When cubic vacancy-ordered double perovskite rubidium hexaiodostannate(IV) is calculated with PBEsol, the unit cell volume is 1503 Å³ and the number of formula units Z is 4.

We ran PET-MAD-S 1.6 (machine-learned potential) on Ni6BSi2 in P-62m and found that its volume of the unit cell is 90.16 Å³ and its number of atoms in the cell is 9.

When Sn2CuPd5 in Pbam is calculated with r2SCAN, the cell volume is 251.2 Å³, the number of formula units Z is 2 and the volume per atom is 15.70 Å³.

When Y4C2Se in R-3m is calculated with r²SCAN+rVV10, the conventional cell volume (hexagonal axes) is 453.8 Å³, the number of formula units Z is 3 and the volume per atom is 21.61 Å³.

We ran PBE+D3(BJ) on AlBNAs in P-6m2 and found that its volume of the conventional unit cell (4 atoms) is 60.76 Å³.

When Ta2AsSe2 in R3m is calculated with r²SCAN+D4, the unit cell volume (hexagonal axes) is 302.6 Å³, the number of atoms in the cell is 15 and the volume per atom is 20.17 Å³.

When Al2Ga2SSe5 in Cm is calculated with rev-vdW-DF2, the unit cell volume (20 atoms) is 446.1 Å³.

We ran r2SCAN on Ni5GeSb in P4/mmm and found that its cell volume V (Z = 1) is 89.39 Å³.

When W2CaSrS6 in P4/mmm is calculated with PBEsol, the cell volume is 206.8 Å³ and the number of atoms in the cell is 10.

We ran r2SCAN on La2Cd2C5N10 in C2/m and found that its cell volume (Z = 2) is 544.2 Å³.

When InAuTe2 in P3m1 is calculated with PET-MAD-S 1.6 (machine-learned potential), the volume of the unit cell is 135.5 Å³ and the number of atoms in the cell is 4.

We ran r2SCAN on SnAuTh in Imm2 and found that its cell volume (Z = 4) is 300.5 Å³ and its volume per atom is 25.04 Å³.

We ran SOGGA on SnCd2K2Rb2Si in Amm2 and found that its volume of the conventional unit cell is 571.8 Å³, its number of formula units Z is 2 and its volume per atom is 35.74 Å³.

When NiTi2F9 in P-3m1 is calculated with r2SCAN (remark: doubtful), the volume of the unit cell (Z = 1) is 173.9 Å³ and the volume per atom is 14.49 Å³.

When strontium nitride hydride in R3m is calculated with SOGGA, the unit cell volume (hexagonal axes, 12 atoms) is 231.0 Å³ and the volume per atom is 19.25 Å³.

We ran PBEsol on YNi2In in Pmma and found that its conventional cell volume is 137.7 Å³ and its number of formula units Z is 2.

When PtEuH3 in Pm-3m is calculated with r2SCAN, the volume of the unit cell (5 atoms) is 54.60 Å³.

We ran PBEsol on PbGe3 in I-42d and found that its unit cell volume is 428.7 Å³, its number of atoms in the cell is 16 and its volume per atom is 26.79 Å³.

When Mo2Nb2SSe7 in P3m1 is calculated with PBE+D3(BJ), the cell volume V is 241.4 Å³, the number of formula units Z is 1 and the volume per atom is 20.12 Å³.

When Hf3ZrO8 in I-42d is calculated with MACE-MPA-0 (machine-learned potential), the unit cell volume (48 atoms) is 693.1 Å³.

When Ti3Rh6In2Sn in Immm is calculated with PBEsol, the volume of the conventional unit cell is 365.6 Å³ and the number of formula units Z is 2.

We ran PBE on Ta3GeSi5 in C2 and found that its volume of the conventional unit cell (18 atoms) is 269.1 Å³.

We ran r2SCAN on Li2Pr2Ge3 in Cmcm and found that its volume of the conventional unit cell is 587.7 Å³, its number of atoms in the cell is 28 and its volume per atom is 20.99 Å³.

When ZnCu2SiSe2S2 in Pc is calculated with HSE06, the unit cell volume (Z = 2) is 318.4 Å³.